First-principles data

Mn2O(SO4) (I41/amd) was studied in HSE06, where its average altermagnetic spin splitting (HSE06) equals 0.067 eV.
Within r2SCAN, Pt2InSb (Pbcm) is found to have an E_form of -0.56 eV atom⁻¹.
Ga4AlP5 (I-4m2) (P = 4.5 GPa) was studied in PBEsol, where its strong optical absorption onset E_onset at 10 μm⁻¹ equals 2.906 eV, its R at 589 nm equals 32.50 %, its real part of the complex refractive index at 589 nm equals 3.652, its extinction coefficient k at 589 nm equals 0.024 and its extinction coefficient k at 193 nm equals 2.970.
Cs3RbPb2Ge2 (C2) was studied in G0W0 from r2SCAN (with r2SCAN's spin-orbit coupling added), where its smallest direct bandgap in single-shot GW (G₀W₀) with spin–orbit effects equals 1.63 eV and its computed G₀W₀+SOC gap difference Eg(direct) − Eg(fundamental) equals 0.13 eV.
monoclinic HfZrO4 (001) [ferroelectric hafnia (100)] deposited on tetragonal CaZnF4 (001) was studied in r2SCAN+rVV10 with HSE06 band edges, where its barrier height for holes going from HfZrO4 to CaZnF4 equals 1.93 eV and its barrier height for electrons going from CaZnF4 to HfZrO4 equals -0.17 eV.
TiSiO4 (titanium orthosilicate) (Cmmm) (P = 20 GPa) was studied in rigid-ion Morse (force field), where its atomic volume equals 8.8 A^3/atom.
Ca6HfS8 (Fm-3m) was studied in HSE06 (remark: with a line 88% as strong at 245 cm⁻¹), where its strongest IR-active phonon frequency from the HSE06 hybrid functional equals 210 1/cm.
In2Ga4O9 (P-3c1) was studied in evGW0, where its computed Eg equals 4.37 eV.
Within PBEsol+DMFT, Rh2Pt7 (Fmmm) is found to have a largest persistent d-electron local moment in the paramagnet of 0.281 μB, a largest equal-time local magnetic moment of any d shell of 1.309 μB and a quasi-particle mass in units of the bare band mass of 1.105.
Tl2PdF3Br (Amm2) was studied in r2SCAN+SOC, where its E_form equals -1.46 eV atom⁻¹.
Within r2SCAN, YbZn2P2 (P-3m1) is found to have a u_rms,∥c(Yb, 298 K) of 0.085 angstrom, an rms thermal displacement of Yb atoms normal to the c axis at 298 K of 0.083 angstrom, a u_rms,∥c(Zn, 298 K) of 0.100 angstrom, an rms thermal displacement of Zn atoms normal to the c axis at 298 K of 0.093 angstrom, a u_rms,∥c(P, 298 K) of 0.083 angstrom and an rms thermal displacement of P atoms normal to the c axis at 298 K of 0.078 angstrom.
Electron transport in zinc blende silver monoiodide was studied in HSE06 + spin-orbit coupling, where its maximum power factor per unit relaxation time (PF/τ) at 300 K equals 1.9 ×10¹⁰ W/(m K² s), its maximum power factor per unit relaxation time (PF/τ) at 600 K equals 5.1 ×10¹⁰ W/(m K² s) and its maximum power factor per unit relaxation time (PF/τ) at 900 K equals 9.1 ×10¹⁰ W/(m K² s).
Mg3Zn2SeTe4 (R3m) was studied in PBEsol (remark: without LO-TO splitting), where its highest optical phonon frequency at Γ equals 312 1/cm.
Experimentally, SrF2 (Fm-3m) has a zone-centre LO phonon of 383 cm⁻¹ (300 K). cubic SrF2 (Fm-3m) was studied in PBEsol, where its NAC-corrected ω_max at Γ equals 381 1/cm and its wavenumber of the LO mode at the zone centre equals 381 1/cm.
CoPt14Cu (Amm2) was studied in r2SCAN, where its total DOS at the Fermi energy calculated with SOC equals 1.23 per eV per atom and its binding energy per atom relative to free atoms (SOC included) equals 5.06 eV atom⁻¹.
Within r2SCAN, Gd(TeO3)F (P21/m) is found to have an abs(m_spin) on Gd (SOC) of 6.82 μB and a net spin magnetisation including spin-orbit coupling of 6.97 μB per formula unit.
Ca3Au2 (R-3) was studied in r2SCAN, where its atomic volume equals 27.7 A^3/atom.
CrO2F2 (P21/c) was studied in r2SCAN+rVV10, where its layer thickness z_max − z_min from atomic coordinates equals 4.58 angstrom, its bulk interlayer spacing equals 5.71 angstrom and its minimum interlayer atom–atom distance equals 2.88 angstrom.
Within r2SCAN+rVV10, CaLa3Se4 (Pm-3m) is found to have a position of the reflectivity dip of 430 nm and a reflectance at the local minimum of the reflection spectrum of 8 %.
Within HSEsol, Ru_Ti in hexagonal titanium diboride (1-in-8 replacement) is found to have a D(E) averaged from about 0.4 eV below to about 0.4 eV above EF of 0.199 states/eV per atom.
Within r2SCAN+rVV10 with HSE06 band edges, N_O in SnHPO4 (stannous hydrogen phosphate) (P21/c) (4e site (0.49, 0.08, 0.77)) (remark: further charges may be stable) is found to have a zero-phonon line for electron capture in charge state 0 of 2.98 eV, a Franck–Condon shift for electron capture at charge 0 of 1.50 eV, a mean phonon energy ħω for electron capture at q = 0 of 73 meV, a classical activation energy for non-radiative electron capture by a centre of charge 0 of 0.37 eV, a peak photon energy emitted if electron capture by the 0 charge state is radiative of 1.48 eV and an emission FWHM at 300 K for electron capture in charge state 0 of 0.83 eV.
Zn16Sn16As24N8Cl (P2) (spin polarisation off) was studied in r2SCAN, where its E_form equals -0.10 eV atom⁻¹.
BeMnF6 (Cc) was studied in r2SCAN+U, where its theoretical density equals 3.31 g/cm3 and its decomposition energy ΔEd (compound minus competing phases) equals 7 meV/atom.
HgI2Br8 (C2/m) was studied in r2SCAN+rVV10, where its computed Eg equals 1.42 eV.
Within r2SCAN, Mn2Pu3N6 (I4/mmm) is found to have an abs(m_spin) on Mn (SOC) of 2.22 μB, an abs(m_spin) on Pu (SOC) of 3.76 μB and a net spin magnetisation including spin-orbit coupling of 1.29 μB per formula unit.
Within r2SCAN+rVV10, a (110)-oriented surface of Sr4BiAsO (I4mm) (top layer a half-occupied layer of Sr, then Sr2BiAsO) is found to have an unoccupied surface-state depth (Ec − Ess) of 0.29 eV and a half the trace of the surface stress tensor (tensile positive) of 0.4 N/m.
Within r2SCAN, Hf2NbGe2 (P4/mbm) is found to have an Ep,mid/Ep,max of the three principal plasma energies of 1, a solar-weighted absorptance of a planar surface of 48 %, a light transmittance τv of a layer of thickness 10 nm under daylight illumination of 29 %, a localized surface plasmon resonance quality factor −ε1/ε2 at 633 nm of 0.00, a R at 633 nm of 46 % and a ΔR between polarizations at 633 nm of 11 points.
Within r2SCAN+U, Sr3CoNb2O9 (C2/m) is found to have a Bader volume averaged over Sr sites of 16.4 Å^3, a Bader volume averaged over Co sites of 8.4 Å^3, a Bader volume averaged over Nb sites of 8.7 Å^3 and a Bader volume averaged over O sites of 13.2 Å^3.
Fe7Co (P2/m) was studied in r2SCAN, where its logarithmic derivative of the magnetic moment with respect to volume equals 0.54.
Electron transport in Sr2InF7 (P21/c) was studied in r2SCAN + spin-orbit coupling, where its Seebeck coefficient S at T = 300 K and doping concentration 1e+18 cm⁻³ equals -427 μV K⁻¹, its Seebeck coefficient S at T = 300 K and doping concentration 1e+19 cm⁻³ equals -233 μV K⁻¹ and its Seebeck coefficient S at T = 300 K and doping concentration 1e+20 cm⁻³ equals -78 μV K⁻¹.
cubic HfC (100)/trigonal NiTe2 (0001) was studied in r2SCAN+rVV10, where its work of interfacial separation equals 0.861 J/m^2, its shortest interatomic distance across the interface equals 3.01 angstrom and its contact potential equals -0.468 eV.
Within mTASK, BaSrSnTe3 (C2/m) is found to have a CBM effective mass of 0.37 m_e.